First-principles data

* Na3Sc2PuSe6 (C2/m): r2SCAN formation energy from the elements -1.82 eV atom⁻¹
* orthorhombic Sc5ZrPt6 (Immm): r2SCAN formation energy from the elements -1.25 eV atom⁻¹
* tetragonal KBaMgGaS4 (I-4): r2SCAN formation energy from the elements -1.59 eV atom⁻¹
* orthorhombic La3LuSe6 (Pnnm): r2SCAN+D3 formation energy from the elements -2.32 eV atom⁻¹